Calculated properties

With CHGNet 0.3.0+D3(BJ) (machine-learned potential), we obtain for BiISe (space group #62) a conventional cell volume (12 atoms) of 366.0 Å³.

Calculations on CsH<sub>5</sub>N<sub>2</sub>O<sub>6</sub>S<sub>2</sub> (space group #19) with r2SCAN+rVV10 yield a conventional cell volume of 775.0 Å³, a number of atoms in the cell of 64 and a volume per atom of 12.11 Å³.

Calculations on CoMo<sub>2</sub>Nb<sub>3</sub> (space group #123) with HSE12 yield a conventional cell volume of 94.30 Å³, a number of formula units Z of 1 and a volume per atom of 15.72 Å³.

Calculations on Eu<sub>2</sub>O<sub>12</sub>W<sub>3</sub> (space group #15) with PBE yield a conventional cell volume of 996.2 Å³ and a number of formula units Z of 4.